CuAu3Ag8 (C2/m) by MACE-MPA-0 (machine-learned potential) (remark: doubtful: the cell and its end members may not have kept one structure) => formation energy referenced to the Immm phases of AuAg2 and CuAg2 6.005 meV/atom